| Compound | Space group | System | experimental value | Theory | Result |
|---|---|---|---|---|---|
| cubic CeNiGe | F4̄3m | - | - | DFT-r2SCAN | density ρ 7.59 g/cm3; atomization energy per atom 4.85 eV atom⁻¹ |
| Li2ZnCl4 | Fd-3m | - | - | DFT-r2SCAN | density ρ 2.67 g/cm3; decomposition energy (negative if stable) -4 meV/atom; atomization energy per atom 3.18 eV atom⁻¹ |
| LiPt2In | I4/mmm | - | - | DFT-r2SCAN | density ρ 13.74 g/cm3; decomposition energy (negative if stable) -59 meV/atom; atomization energy per atom 4.53 eV atom⁻¹; density of states at the Fermi level 0.26 per eV per atom |
| cubic Li₂AuZn | F4̄3m | - | - | DFT-r2SCAN | density ρ 7.85 g/cm3; atomization energy per atom 2.45 eV atom⁻¹; density of states at the Fermi level 0.31 per eV per atom |
| tetragonal CaCo₂Ge₂ | I4/mmm | - | - | DFT-r2SCAN | density ρ 6.32 g/cm3; decomposition energy (negative if stable) -54 meV/atom; atomization energy per atom 4.26 eV atom⁻¹; density of states at the Fermi level 0.33 per eV per atom |
| tetragonal MnTlAs | P4/nmm | - | - | DFT-r2SCAN | density ρ 7.52 g/cm3; atomization energy per atom 3.04 eV atom⁻¹; density of states at the Fermi level 0.087 per eV per atom |
| Al7Si | Fm-3m | - | - | DFT-r2SCAN | density ρ 2.89 g/cm3; atomization energy per atom 3.65 eV atom⁻¹; density of states at the Fermi level 0.388 per eV per atom |
| LaUTe4 | P4mm | - | - | DFT-r2SCAN | density ρ 7.79 g/cm3; decomposition energy (negative if stable) 26 meV/atom; atomization energy per atom 4.41 eV atom⁻¹; density of states at the Fermi level 0.27 per eV per atom |
| tetragonal Zr₃Cd | I4/mmm | - | - | DFT-PBEsol | density ρ 7.54 g/cm3; density of states at the Fermi level 0.58 per eV per atom |
| hexagonal VCrRh₆ | P6̄m2 | - | - | DFT-r2SCAN | density ρ 11.12 g/cm3; decomposition energy (negative if stable) 12 meV/atom; atomization energy per atom 5.38 eV atom⁻¹; density of states at the Fermi level 0.78 per eV per atom |
| rhombohedral Lu₂Cr₃O₁₂ | R32 | treated as non-magnetic | - | r²SCAN+U | density ρ 3.63 g/cm3 |
| tetragonal FeO | I4̄m2 | - | FeO (Fm-3m): cohesive energy = 4.83 eV per atom (internal energy at 298 K, from thermochemical data); FeO (cubic, Fm-3m): density = 5700 kg/m³ (298 K) | r²SCAN+rVV10 | density ρ 5.18 g/cm3; decomposition energy (negative if stable) 249 meV/atom; atomization energy per atom 5.10 eV atom⁻¹ |
| orthorhombic NaInS₂ | Pna2₁ | - | - | DFT-r2SCAN | density ρ 3.11 g/cm3; atomization energy per atom 3.42 eV atom⁻¹ |
| GaTeCl | Pnnm | - | GaTeCl (phase not stated): density = 4.17 g/cm³ | optB86b-vdW | density ρ 4.47 g/cm3; decomposition energy (negative if stable) -46 meV/atom |
| trigonal CsKTeO₃ | P3̄m1 | - | - | DFT-r2SCAN | density ρ 4.25 g/cm3; decomposition energy (negative if stable) -3 meV/atom; atomization energy per atom 3.69 eV atom⁻¹ |
| hexagonal GdNbN₂ | P6₃/mmc | - | - | DFT-r2SCAN | density ρ 9.28 g/cm3; decomposition energy (negative if stable) 11 meV/atom; atomization energy per atom 6.56 eV atom⁻¹; density of states at the Fermi level 0.02 per eV per atom |
| rhombohedral LaBiOTe₂ | R3̄m | - | - | r²SCAN+rVV10 | density ρ 7.17 g/cm3; decomposition energy (negative if stable) 88 meV/atom; atomization energy per atom 4.64 eV atom⁻¹ |
| LaCoH6 | R-3m | - | - | DFT-r2SCAN | density ρ 4.79 g/cm3; decomposition energy (negative if stable) 97 meV/atom; atomization energy per atom 3.21 eV atom⁻¹ |
| hexagonal HfOs₂ | P6₃/mmc | - | - | DFT-r2SCAN | density ρ 18.74 g/cm3; atomization energy per atom 7.96 eV atom⁻¹; density of states at the Fermi level 0.85 per eV per atom |
| monoclinic Al₃PS₃ | Pm | - | - | optB86b-vdW | density ρ 2.32 g/cm3; decomposition energy (negative if stable) 43 meV/atom |
| tetragonal Cs₃Co₄O₈ | P4̄ | - | - | r²SCAN+U | density ρ 4.47 g/cm3 |
| tetragonal K₂SnTe₅ | I4/mcm | - | density = 5.08 g/cm³ (tetragonal, direct density measurement) | DFT-r2SCAN | density ρ 4.84 g/cm3; decomposition energy (negative if stable) -16 meV/atom; atomization energy per atom 2.69 eV atom⁻¹ |
| orthorhombic MgNiO(OH)F | Pmmn | - | - | r²SCAN+U | density ρ 4.25 g/cm3; decomposition energy (negative if stable) 62 meV/atom |
| Ti2RuAl | Fm-3m | - | - | DFT-r2SCAN | density ρ 6.14 g/cm3; decomposition energy (negative if stable) 155 meV/atom; atomization energy per atom 5.29 eV atom⁻¹; density of states at the Fermi level 0.93 per eV per atom |